BiSI [P3m1] by rev-vdW-DF2 -> net magnetic moment 0.00 μB per formula unit
Ba$_2$Fe$_2$O$_5$ [Pmna] by r²SCAN+rVV10 -> net moment 0.00 μB per formula unit
Sc$_3$S$_4$ [I4/mmm] by DFT-r2SCAN -> net moment per formula unit 0.00 μB
VGa$_4$ [Im$\bar{3}$m] by DFT-r2SCAN (remark: other calculations of this phase find no net moment) -> total magnetic moment 0.84 μB per formula unit
HfSnBr$_6$ [R$\bar{3}$] by r²SCAN+rVV10 -> magnetic moment per formula unit 0.00 μB
Ti$_9$Be$_8$Si$_4$Te$_3$ [P$\bar{6}$2m] by DFT-r2SCAN -> magnetic moment 0.00 μB per formula unit
Cu$_3$ZrO$_4$ [P$\bar{1}$] by DFT-r2SCAN -> net moment 0.00 μB per formula unit
MnCoAl [P4/nmm] by DFT-r2SCAN (remark: another spin order may be lower) -> net moment 1.89 μB/formula unit
Sn$_2$Ge$_2$Sb$_5$ [P3m1] by r²SCAN+rVV10 -> magnetic moment per formula unit 0.00 μB
Nb$_2$Si$_2$P$_5$ [R3m] by r²SCAN+D4 (remark: the magnetic order is undecided) -> net magnetic moment 0.42 μB per formula unit
AlB2-type U$_2$Ti by DFT-r2SCAN -> total spin moment per formula unit 0.00 μB
GaAlSb$_2$ [P$\bar{4}$m2] by r²SCAN+rVV10 -> total magnetic moment per formula unit 0.00 μB
Na3LiAl4Te8 [P-4] by DFT-r2SCAN -> net magnetic moment per formula unit 0.00 μB
EuAlSiN$_3$ [Cc] by DFT-r2SCAN -> total spin moment 7.00 μB/formula unit
MgMn$_4$SeTe$_4$ [R3m] by DFT (LDA) (remark: another spin order may be lower) -> net magnetic moment 19.90 μB/formula unit
RaGaGeH [P3m1] by DFT-r2SCAN -> net magnetic moment 0.00 μB/formula unit